DFT results

formula	symmetry	expt.	theory	result
bromellite (BeO)	-	linear thermal expansion coefficient = 9.2 10⁻⁶/K (in the basal plane, 301 to 1145 K), linear thermal expansion coefficient = 6.7 10⁻⁶/K (along c, 301 to 747 K), heat capacity = 26.18 J/(mol K) (ceramic), standard entropy = 14 J/(mol K) (298 K)	DFT (PBEsol)	lowest optical phonon at the zone centre (negative if imaginary) 323.7 cm⁻¹; thermal expansion coefficient across the c axis at 300 K 4.517 10⁻⁶/K; thermal expansion coefficient along the c axis at 300 K 3.992 10⁻⁶/K; heat capacity at constant pressure at 300 K 25.88 J/(mol K); entropy at 298.15 K 14.204 J/(mol K)
GaVO3	Cmcm	-	r2SCAN+U	vibrational entropy (50 K) 2.5 J/(mol K); vibrational entropy (100 K) 14.0 J/(mol K); vibrational entropy (200 K) 47.0 J/(mol K); vibrational entropy (298 K) 79.0 J/(mol K); vibrational entropy (600 K) 151.5 J/(mol K); vibrational entropy (1000 K) 212.0 J/(mol K)
double perovskite Ca₃O₆Te	-	-	DFT (r2SCAN)	isochoric heat capacity (50 K) 25 J/(mol K); isochoric heat capacity (100 K) 79 J/(mol K); isochoric heat capacity (200 K) 154 J/(mol K); isochoric heat capacity (298 K) 193 J/(mol K); isochoric heat capacity (600 K) 232 J/(mol K); isochoric heat capacity (1000 K) 243 J/(mol K)
B₆Fe₂₁W₂	Fm3̄m	-	DFT (r2SCAN)	energy above hull 53 meV/atom; cohesive energy 5.32 eV/atom; states at Fermi level 0.43 per eV per atom; unenhanced Sommerfeld coefficient 29.6 mJ/(mol K²); density 8.81 g/cm³; formation energy with spin-orbit coupling -0.111 eV/atom
BaGe₃	P6₃/mmc	-	DFT (r2SCAN)	isochoric heat capacity (50 K) 50.4 J/(mol K); isochoric heat capacity (100 K) 79.6 J/(mol K); isochoric heat capacity (200 K) 93.6 J/(mol K); isochoric heat capacity (298 K) 96.8 J/(mol K); isochoric heat capacity (600 K) 99.2 J/(mol K); isochoric heat capacity (1000 K) 99.6 J/(mol K)
CaCu5-type Cu₅La	-	Sommerfeld coefficient = 14.4 mJ/(mol K²) (Haucke compound, polycrystal, low-temperature calorimetry)	DFT (r2SCAN)	energy above hull 0.0 meV/atom; cohesive energy 4.04 eV/atom; states at Fermi level 0.61 per eV per atom; unenhanced Sommerfeld coefficient 8.70 mJ/(mol K²); density 8.13 g/cm³
BKN₂Na₂	I4/mmm	-	DFT (r2SCAN)	isochoric heat capacity (50 K) 26.4 J/(mol K); isochoric heat capacity (100 K) 65.4 J/(mol K); isochoric heat capacity (200 K) 102.0 J/(mol K); isochoric heat capacity (298 K) 117.0 J/(mol K); isochoric heat capacity (600 K) 135.6 J/(mol K); isochoric heat capacity (1000 K) 143.4 J/(mol K)
CoMgSc₂	P4/mmm	-	PBEsol+DMFT	electronic heat capacity coefficient γ 10.416 mJ/(mol K²)